Computed values

Q: What does r2SCAN give for tetragonal Y₂CuAgC (space group P4/mmm, tetragonal)?
A: The enthalpy of formation is -0.28 eV atom⁻¹.

Q: What does PET-MAD-S 1.6 (machine-learned potential) give for Ca3SeTe2 (space group Immm)?
A: The enthalpy of formation is -2.05 eV atom⁻¹.

Task: estimate the PBEsol result for tetragonal BeOsPb (space group I4mm, tetragonal).
Answer: enthalpy of formation 0.36 eV atom⁻¹

Q: What does r2SCAN give for orthorhombic Zr₃Co (space group Pnma, orthorhombic)?
A: The enthalpy of formation is -0.12 eV atom⁻¹.

Task: estimate the r2SCAN result for LiTmO2 (space group Pnma).
Answer: enthalpy of formation -3.27 eV atom⁻¹

Q: What does PET-OMAD-S (machine-learned potential) give for monoclinic BaSrPb₄ (space group P2₁/m, monoclinic) (2 + 2 superlattice) (remark: doubtful: it relaxed to a cell whose proportions differ from the given one's by over 8%)?
A: The enthalpy of formation is -0.43 eV atom⁻¹.

Task: estimate the r2SCAN result for pyrochlore Y₂V₂O₇.
Answer: enthalpy of formation -3.26 eV atom⁻¹

Q: What does r²SCAN+U give for Rb2NaPuBr6 (space group P21/c)?
A: The enthalpy of formation is -1.99 eV atom⁻¹.

Q: What does HSE06 give for UCuGa (space group P63/mmc)?
A: The enthalpy of formation is -0.28 eV atom⁻¹.

Q: What does MS1 give for rhombohedral Si₇Ge₂Sn₅ (space group R3m, rhombohedral) (remark: doubtful: it includes the strain energy of another functional's geometry)?
A: The enthalpy of formation is 0.17 eV atom⁻¹.

Task: estimate the r2SCAN result for tetragonal LaAu₂Ge₂ (space group P4/nmm, tetragonal).
Answer: enthalpy of formation -0.65 eV atom⁻¹

Q: What does PBEsol give for tetragonal MgSeO₄ (space group I4̄, tetragonal)?
A: The enthalpy of formation is -1.45 eV atom⁻¹.
When MgSeO4 (phase not stated) is measured, the formation enthalpy is -968.51 kJ/mol (298 K).

Task: estimate the r2SCAN result for tetragonal Hf₂TaSi₂ (space group P4/mbm, tetragonal).
Answer: enthalpy of formation -0.84 eV atom⁻¹

Task: estimate the PBEsol result for trigonal Mo₃RuN₄ (space group P3̄m1, trigonal).
Answer: enthalpy of formation -0.33 eV atom⁻¹

Q: What does r²SCAN+rVV10 give for CaLa4As5 (space group Immm)?
A: The enthalpy of formation is -1.66 eV atom⁻¹.

Q: What does r2SCAN give for Na4Ga3Si3O12Cl (space group P-43n)?
A: The enthalpy of formation is -2.50 eV atom⁻¹.